Calculated properties

rVV10 predicts that substitutional Br on the S site (BrS) (site 2 of 4) in triclinic MnSb₂S₄ in P1̄ (on 1 of 16 sublattice sites) (remark: not the ground state) has a substitution energy of 0.35 eV.
hybrid DFT (HSE06) predicts that substitutional Pt on the Ge site (PtGe) in orthorhombic copper germanium selenide in Imm2 (on 1 of 5 sublattice sites) has a substitution energy of 1.30 eV.
PET-OMAD-S (machine-learned potential) gives Pt substituting for Pd (next to 6 Ag, 4 Pd and 2 Sn) in Pd3Ag2Sn in P2/m (1 in 12) a substitution energy of 0.19 eV.
hybrid DFT (HSE06) predicts that Ti substituting for Zr in Zr2AgSe4 in I41/amd (1 in 8) has a substitution energy of 0.20 eV.
hybrid DFT (HSE06) predicts that La substituting for Y in Y6MoO12 in R-3 (1 in 12) has a substitution energy of 0.66 eV.
hybrid DFT (HSE06) predicts that Ga substituting for In (10-fold site) in Ba4SrIn6 in P-6m2 (1 in 18) has a substitution energy of 0.10 eV.
DFT (PBEsol) gives substitutional Sn on the Sb site (SnSb) in triclinic In₄As₃Sb in P1 (on 1 of 4 sublattice sites) a substitution energy of 0.78 eV.
PET-OMAD-S (machine-learned potential) gives Se substituting for Cl (site 1 of 3) in Ru2Cl5Br in Amm2 (1 in 20) (remark: doubtful: it includes the strain energy of another functional's geometry) a substitution energy of 0.73 eV.
DFT (r2SCAN) predicts that substitutional Zr on the Y site (ZrY) (14-fold site) in trigonal In₂RuY₆ in P31m (on 1 of 18 sublattice sites) (remark: doubtful: it includes the strain energy of another functional's geometry) has a substitution energy of 0.02 eV.
r²SCAN+D3(BJ) gives substitutional Se on the N site (SeN) in tetragonal Hf₅BN₄ in I4/m (on 1 of 12 sublattice sites) a substitution energy of 4.22 eV.
DFT-LDA gives substitutional Se on the P site (SeP) (site 5 of 7) in rhombohedral Al₅Ga₂P₇ in R3m (on 1 of 21 sublattice sites) (remark: doubtful: it includes the strain energy of another functional's geometry) a substitution energy of 0.56 eV.
HSE06+D3(BJ) predicts that substitutional P on the S site (PS) (site 4 of 4) in trigonal MoW₃S₄Se₂Te₂ in P3m1 (on 1 of 16 sublattice sites) (remark: doubtful: it includes the strain energy of another functional's geometry) has a substitution energy of 1.49 eV.
DFT (PBEsol) predicts that substitutional Sb on the P site (SbP) (4-fold site) in rhombohedral Zn₄RbP₃ in R3̄m (on 1 of 12 sublattice sites) has a substitution energy of 0.97 eV.
r²SCAN+SOC predicts that substitutional As on the Si site (AsSi) (next to 4 Mo, 2 Si and 4 Ti) in monoclinic Mo₂Ti₄Si₅ in C2/c (on 1 of 20 sublattice sites) (remark: doubtful: it includes the strain energy of another functional's geometry) has a substitution energy of 0.64 eV.
hybrid DFT (HSE06) predicts that substitutional Br on the Se site (BrSe) (6-fold site) in rhombohedral Y₃MgBa₃Se₈ in R3̄m (on 1 of 16 sublattice sites) (remark: doubtful) has a substitution energy of 1.54 eV.
DFT (PBEsol) predicts that substitutional Ir on the Sr site (IrSr) in orthorhombic Sr₂CuO₃ (distrontium copper trioxide) in Immm (on 1 of 10 sublattice sites) (remark: doubtful: the cells may differ in a second way, such as a distortion that only some of them made, so their differences needn't come from the stated change) has a substitution energy of 7.93 eV.
hybrid DFT (HSE06) predicts that substitutional S on the P site (SP) (site 1 of 3) in orthorhombic RhIr₃Ca₂P₄ in C222 (on 1 of 12 sublattice sites) has a substitution energy of 0.82 eV.
r²SCAN+D3(BJ)+SOC predicts that substitutional Zr on the Y site (ZrY) in rock salt yttrium(III) nitride (on 1 of 27 sublattice sites) (remark: doubtful: it includes the strain energy of another functional's geometry) has a substitution energy of -0.37 eV.
r²SCAN+rVV10 predicts that Sn substituting for Zn (8-fold site) in Au5AgZn4 in P4/mmm (1 in 16) (remark: doubtful) has a substitution energy of 1.11 eV.
r²SCAN+SOC gives substitutional As on the N site (AsN) in monoclinic Zr₆N in C2/m (on 1 of 4 sublattice sites) (remark: doubtful: it includes the strain energy of another functional's geometry) a substitution energy of 3.28 eV.
DFT (PBEsol) predicts that substitutional Cl on the F site (ClF) (5-fold site) in tetragonal TlFr₄F₅ in I4 (on 1 of 15 sublattice sites) has a substitution energy of 1.73 eV.
optPBE-vdW gives P substituting for As in chalcopyrite CdGeAs2 in I-42d (1 in 16) (remark: doubtful: it includes the strain energy of another functional's geometry) a substitution energy of -0.03 eV.
r²SCAN+SOC gives substitutional Cl on the Ge site (ClGe) in rhombohedral GeAs₂Te₄ in R3̄m (on 1 of 4 sublattice sites) (remark: doubtful: it includes the strain energy of another functional's geometry) a substitution energy of 0.17 eV.
hybrid DFT (HSE06) predicts that substitutional Ba on the Y site (BaY) in tetragonal Al₆GaYN₈ in P4̄2m (on 1 of 4 sublattice sites) (remark: doubtful: it includes the strain energy of another functional's geometry) has a substitution energy of 6.38 eV.
DFT (PBEsol) gives substitutional Cd on the Ag site (CdAg) (site 2 of 2) in tetragonal GaAg₃Mg₄ in P4/mmm (on 1 of 12 sublattice sites) a substitution energy of 0.31 eV.
DFT (PBEsol) gives substitutional Te on the Sb site (TeSb) (site 1 of 6) in monoclinic Al₃In₅As₂Sb₆ in Pm (on 1 of 12 sublattice sites) (remark: doubtful) a substitution energy of -0.02 eV.
PET-OMAD-S (machine-learned potential) gives substitutional La on the Zr site (LaZr) (6-fold site) in AlZr₃C₂ MAX phase in P6₃/mmc (on 1 of 24 sublattice sites) a substitution energy of 4.64 eV.
DFT (r2SCAN) predicts that substitutional Na on the Sn site (NaSn) in rock salt stannous telluride in Fm3̄m (on 1 of 16 sublattice sites) (remark: doubtful) has a substitution energy of -1.34 eV.
DFT-LDA predicts that substitutional P on the Se site (PSe) in monoclinic Cd₂Rb₂OSe₂ in C2/m (on 1 of 8 sublattice sites) (remark: doubtful: it includes the strain energy of another functional's geometry) has a substitution energy of 2.48 eV.
hybrid DFT (HSE06) predicts that substitutional Mn on the Si site (MnSi) in beta-moly disilicide in P6₂22 (on 1 of 18 sublattice sites) (remark: doubtful: it includes the strain energy of another functional's geometry) has a substitution energy of 1.07 eV.
hybrid DFT (HSE06) gives As substituting for S in Mg4STe3 in Pmm2 (1 in 4) (remark: doubtful: it includes the strain energy of another functional's geometry) a substitution energy of 2.82 eV.
hybrid DFT (HSE06) gives substitutional Pb on the In site (PbIn) in trigonal GaInAsSb in P3m1 (on 1 of 9 sublattice sites) (remark: doubtful: it includes the strain energy of another functional's geometry) a substitution energy of 1.42 eV.